DFT results

Q: What does r²SCAN + spin-orbit coupling give for holes in TlSe-type In0.5Ga0.5Te (remark: The undoped crystal's own electrons and holes change the coefficient by 10 μV/K or more up to 10²⁰ per cm³ at 300 K, up to 10²⁰ at 600 K and up to 10²⁰ at 900 K, and the second set's often at heavier doping and lower temperature too. Those values, of which some even have their sign reversed, hang on the overlap, and on giving electrons and holes the same relaxation time. r2SCAN can close a real gap. HSE06 gives these bands a gap of 0.05 eV)?
A: The Seebeck coefficient at 600 K (doping 1e+18 per cm³) is -24 μV/K, the Seebeck coefficient at 600 K (doping 1e+19 per cm³) is -14 μV/K, the Seebeck coefficient at 600 K (doping 1e+20 per cm³) is 58 μV/K and the Seebeck coefficient at 600 K (doping 1e+21 per cm³) is 29 μV/K.

Q: What does HSE06 + spin-orbit coupling give for conduction-band electrons in pectolite (Ca2HNaO9Si3)?
A: The Seebeck coefficient at 600 K (doping 1e+18 per cm³) is -487 μV/K, the Seebeck coefficient at 600 K (doping 1e+19 per cm³) is -292 μV/K and the Seebeck coefficient at 600 K (doping 1e+20 per cm³) is -119 μV/K.

Q: What does r²SCAN + spin-orbit coupling give for holes in PdSeO3 (P21/m) (remark: The undoped crystal's own electrons and holes change the coefficient by 10 μV/K or more up to 10¹⁸ per cm³ at 900 K, and the second set's often at heavier doping and lower temperature too. Those values hang on the gap, and on giving electrons and holes the same relaxation time. r2SCAN usually makes a gap too narrow. HSE06 gives these bands a gap of 2.80 eV)?
A: The Seebeck coefficient at 600 K (doping 1e+18 per cm³) is 722 μV/K, the Seebeck coefficient at 600 K (doping 1e+19 per cm³) is 524 μV/K, the Seebeck coefficient at 600 K (doping 1e+20 per cm³) is 328 μV/K and the Seebeck coefficient at 600 K (doping 1e+21 per cm³) is 150 μV/K.

Q: What does HSE06 + spin-orbit coupling give for conduction-band electrons in AgBaF5 (P-1) (remark: The electrons are so heavy that they may hop rather than move in bands, which the calculation assumes)?
A: The Seebeck coefficient at 600 K (doping 1e+18 per cm³) is -823 μV/K, the Seebeck coefficient at 600 K (doping 1e+19 per cm³) is -625 μV/K, the Seebeck coefficient at 600 K (doping 1e+20 per cm³) is -426 μV/K and the Seebeck coefficient at 600 K (doping 1e+21 per cm³) is -226 μV/K.

Task: estimate the HSE06 + spin-orbit coupling result for electrons in BaSnV2O8 (C2/m).
Answer: Seebeck coefficient at 600 K (doping 1e+18 per cm³) -768 μV/K, Seebeck coefficient at 600 K (doping 1e+19 per cm³) -569 μV/K, Seebeck coefficient at 600 K (doping 1e+20 per cm³) -371 μV/K and Seebeck coefficient at 600 K (doping 1e+21 per cm³) -170 μV/K

Task: estimate the r²SCAN + spin-orbit coupling result for conduction-band electrons in FeB-type hafnium monosilicide (remark: The undoped crystal's own electrons and holes change the coefficient by 10 μV/K or more up to 10²¹ per cm³ at 300 K, up to 10²¹ at 600 K and up to 10²¹ at 900 K, and the second set's often at heavier doping and lower temperature too. Those values hang on the overlap, and on giving electrons and holes the same relaxation time. HSE06 gives these bands no gap).
Answer: Seebeck coefficient at 600 K (doping 1e+18 per cm³) -27 μV/K, Seebeck coefficient at 600 K (doping 1e+19 per cm³) -28 μV/K, Seebeck coefficient at 600 K (doping 1e+20 per cm³) -29 μV/K and Seebeck coefficient at 600 K (doping 1e+21 per cm³) -37 μV/K

Q: What does r²SCAN + spin-orbit coupling give for electrons in NbFeSb (F-43m) (remark: The undoped crystal's own electrons and holes change the coefficient by 10 μV/K or more up to 10¹⁸ per cm³ at 600 K and up to 10¹⁹ at 900 K, and the second set's often at heavier doping and lower temperature too. Those values hang on the gap, and on giving electrons and holes the same relaxation time. HSE06 gives these bands a gap of 1.25 eV)?
A: The Seebeck coefficient at 600 K (doping 1e+18 per cm³) is -539 μV/K, the Seebeck coefficient at 600 K (doping 1e+19 per cm³) is -353 μV/K, the Seebeck coefficient at 600 K (doping 1e+20 per cm³) is -171 μV/K and the Seebeck coefficient at 600 K (doping 1e+21 per cm³) is -51 μV/K.

Task: estimate the HSE06 result for conduction-band electrons in Er2Ge2Mg (P4/mbm).
Answer: Seebeck coefficient at 600 K (doping 1e+18 per cm³) 2 μV/K, Seebeck coefficient at 600 K (doping 1e+19 per cm³) 2 μV/K, Seebeck coefficient at 600 K (doping 1e+20 per cm³) 2 μV/K and Seebeck coefficient at 600 K (doping 1e+21 per cm³) 4 μV/K

Task: estimate the r²SCAN + spin-orbit coupling result for holes in CuAu-ordered GaAlN2 (P-4m2).
Answer: Seebeck coefficient at 600 K (doping 1e+18 per cm³) 743 μV/K, Seebeck coefficient at 600 K (doping 1e+19 per cm³) 545 μV/K, Seebeck coefficient at 600 K (doping 1e+20 per cm³) 350 μV/K and Seebeck coefficient at 600 K (doping 1e+21 per cm³) 176 μV/K

Task: estimate the r²SCAN + spin-orbit coupling result for holes in As4Se8Si (F-43m) (remark: The undoped crystal's own electrons and holes change the coefficient by 10 μV/K or more up to 10¹⁸ per cm³ at 600 K and up to 10¹⁹ at 900 K, and the second set's often at heavier doping and lower temperature too. Those values, of which some even have their sign reversed, hang on the gap, and on giving electrons and holes the same relaxation time. r2SCAN usually makes a gap too narrow. HSE06 gives these bands a gap of 0.98 eV).
Answer: Seebeck coefficient at 600 K (doping 1e+18 per cm³) 622 μV/K, Seebeck coefficient at 600 K (doping 1e+19 per cm³) 475 μV/K, Seebeck coefficient at 600 K (doping 1e+20 per cm³) 281 μV/K and Seebeck coefficient at 600 K (doping 1e+21 per cm³) 103 μV/K

Q: What does r²SCAN + spin-orbit coupling give for holes in Bi2Se5Sn2 (P-3m1) (remark: The undoped crystal's own electrons and holes change the coefficient by 10 μV/K or more up to 10¹⁹ per cm³ at 300 K, up to 10²⁰ at 600 K and up to 10²⁰ at 900 K, and the second set's often at heavier doping and lower temperature too. Those values hang on the gap, and on giving electrons and holes the same relaxation time. r2SCAN usually makes a gap too narrow. HSE06 gives these bands a gap of 0.14 eV)?
A: The Seebeck coefficient at 600 K (doping 1e+18 per cm³) is 121 μV/K, the Seebeck coefficient at 600 K (doping 1e+19 per cm³) is 149 μV/K, the Seebeck coefficient at 600 K (doping 1e+20 per cm³) is 226 μV/K and the Seebeck coefficient at 600 K (doping 1e+21 per cm³) is 100 μV/K.

Q: What does HSE06 + spin-orbit coupling give for conduction-band electrons in AsNaS2 (P2_1/c)?
A: The Seebeck coefficient at 600 K (doping 1e+18 per cm³) is -563 μV/K, the Seebeck coefficient at 600 K (doping 1e+19 per cm³) is -366 μV/K, the Seebeck coefficient at 600 K (doping 1e+20 per cm³) is -184 μV/K and the Seebeck coefficient at 600 K (doping 1e+21 per cm³) is -58 μV/K.

Task: estimate the r²SCAN + spin-orbit coupling result for holes in AgHgPS4 (Pc).
Answer: Seebeck coefficient at 600 K (doping 1e+18 per cm³) 626 μV/K, Seebeck coefficient at 600 K (doping 1e+19 per cm³) 429 μV/K, Seebeck coefficient at 600 K (doping 1e+20 per cm³) 242 μV/K and Seebeck coefficient at 600 K (doping 1e+21 per cm³) 100 μV/K

Task: estimate the HSE06 + spin-orbit coupling result for holes in tetragonal perovskite strontium tantalum oxynitride.
Answer: Seebeck coefficient at 600 K (doping 1e+18 per cm³) 596 μV/K, Seebeck coefficient at 600 K (doping 1e+19 per cm³) 399 μV/K, Seebeck coefficient at 600 K (doping 1e+20 per cm³) 216 μV/K and Seebeck coefficient at 600 K (doping 1e+21 per cm³) 98 μV/K

Q: What does r²SCAN + spin-orbit coupling give for holes in AgIn2AsS2 (I-4m2) (remark: The undoped crystal's own electrons and holes change the coefficient by 10 μV/K or more up to 10¹⁹ per cm³ at 600 K and up to 10²⁰ at 900 K, and the second set's often at heavier doping and lower temperature too. Those values, of which some even have their sign reversed, hang on the gap, and on giving electrons and holes the same relaxation time. r2SCAN usually makes a gap too narrow. HSE06 gives these bands a gap of 0.77 eV)?
A: The Seebeck coefficient at 600 K (doping 1e+18 per cm³) is -79 μV/K, the Seebeck coefficient at 600 K (doping 1e+19 per cm³) is 373 μV/K, the Seebeck coefficient at 600 K (doping 1e+20 per cm³) is 253 μV/K and the Seebeck coefficient at 600 K (doping 1e+21 per cm³) is 105 μV/K.

Task: estimate the r²SCAN + spin-orbit coupling result for conduction-band electrons in O6SeSr3 (P2_1/c).
Answer: Seebeck coefficient at 600 K (doping 1e+18 per cm³) -645 μV/K, Seebeck coefficient at 600 K (doping 1e+19 per cm³) -448 μV/K, Seebeck coefficient at 600 K (doping 1e+20 per cm³) -262 μV/K and Seebeck coefficient at 600 K (doping 1e+21 per cm³) -110 μV/K

Q: What does HSE06 + spin-orbit coupling give for holes in Sr2ZnWO6 (P21/c)?
A: The Seebeck coefficient at 600 K (doping 1e+18 per cm³) is 783 μV/K, the Seebeck coefficient at 600 K (doping 1e+19 per cm³) is 585 μV/K, the Seebeck coefficient at 600 K (doping 1e+20 per cm³) is 389 μV/K and the Seebeck coefficient at 600 K (doping 1e+21 per cm³) is 203 μV/K.

Task: estimate the r²SCAN + spin-orbit coupling result for electrons in Cu2ZnGeTe4 (I-4) (remark: The undoped crystal's own electrons and holes change the coefficient by 10 μV/K or more up to 10¹⁹ per cm³ at 300 K, up to 10²⁰ at 600 K and up to 10²⁰ at 900 K, and the second set's often at heavier doping and lower temperature too. Those values hang on the overlap, and on giving electrons and holes the same relaxation time. r2SCAN can close a real gap. HSE06 gives these bands a gap of 0.37 eV).
Answer: Seebeck coefficient at 600 K (doping 1e+18 per cm³) -16 μV/K, Seebeck coefficient at 600 K (doping 1e+19 per cm³) -28 μV/K, Seebeck coefficient at 600 K (doping 1e+20 per cm³) -87 μV/K and Seebeck coefficient at 600 K (doping 1e+21 per cm³) -62 μV/K

Task: estimate the HSE06 + spin-orbit coupling result for conduction-band electrons in Al2Cs2O9P2 (P-1).
Answer: Seebeck coefficient at 600 K (doping 1e+18 per cm³) -482 μV/K, Seebeck coefficient at 600 K (doping 1e+19 per cm³) -287 μV/K and Seebeck coefficient at 600 K (doping 1e+20 per cm³) -116 μV/K

Task: estimate the HSE06 + spin-orbit coupling result for conduction-band electrons in potassium tetrafluoropalladate(II) (C2/m) (remark: The electrons are so heavy that they may hop rather than move in bands, which the calculation assumes).
Answer: Seebeck coefficient at 600 K (doping 1e+18 per cm³) -819 μV/K, Seebeck coefficient at 600 K (doping 1e+19 per cm³) -620 μV/K, Seebeck coefficient at 600 K (doping 1e+20 per cm³) -422 μV/K and Seebeck coefficient at 600 K (doping 1e+21 per cm³) -221 μV/K

Q: What does r²SCAN + spin-orbit coupling give for holes in CaIn2P2 (R-3m) (remark: The undoped crystal's own electrons and holes change the coefficient by 10 μV/K or more up to 10¹⁸ per cm³ at 900 K, and the second set's often at heavier doping and lower temperature too. Those values hang on the gap, and on giving electrons and holes the same relaxation time. r2SCAN usually makes a gap too narrow. HSE06 gives these bands a gap of 1.12 eV)?
A: The Seebeck coefficient at 600 K (doping 1e+18 per cm³) is 454 μV/K, the Seebeck coefficient at 600 K (doping 1e+19 per cm³) is 260 μV/K and the Seebeck coefficient at 600 K (doping 1e+20 per cm³) is 98 μV/K.

Q: What does r²SCAN + spin-orbit coupling give for holes in copper gallium sulfide (Pmn2_1) (remark: The undoped crystal's own electrons and holes change the coefficient by 10 μV/K or more up to 10¹⁹ per cm³ at 300 K, up to 10²⁰ at 600 K and up to 10²⁰ at 900 K, and the second set's often at heavier doping and lower temperature too. Those values, of which some even have their sign reversed, hang on the gap, and on giving electrons and holes the same relaxation time. r2SCAN can close a real gap. HSE06 gives these bands a gap of 0.73 eV)?
A: The Seebeck coefficient at 600 K (doping 1e+18 per cm³) is -26 μV/K, the Seebeck coefficient at 600 K (doping 1e+19 per cm³) is 22 μV/K, the Seebeck coefficient at 600 K (doping 1e+20 per cm³) is 165 μV/K and the Seebeck coefficient at 600 K (doping 1e+21 per cm³) is 42 μV/K.

Task: estimate the r²SCAN + spin-orbit coupling result for holes in aluminum titanate (Cmc2_1).
Answer: Seebeck coefficient at 600 K (doping 1e+18 per cm³) 828 μV/K, Seebeck coefficient at 600 K (doping 1e+19 per cm³) 630 μV/K, Seebeck coefficient at 600 K (doping 1e+20 per cm³) 432 μV/K and Seebeck coefficient at 600 K (doping 1e+21 per cm³) 241 μV/K

Task: estimate the r²SCAN + spin-orbit coupling result for holes in alpha-quartz GeO2 (P3121) (remark: The holes are so heavy that they may hop rather than move in bands, which the calculation assumes).
Answer: Seebeck coefficient at 600 K (doping 1e+18 per cm³) 884 μV/K, Seebeck coefficient at 600 K (doping 1e+19 per cm³) 686 μV/K, Seebeck coefficient at 600 K (doping 1e+20 per cm³) 487 μV/K and Seebeck coefficient at 600 K (doping 1e+21 per cm³) 288 μV/K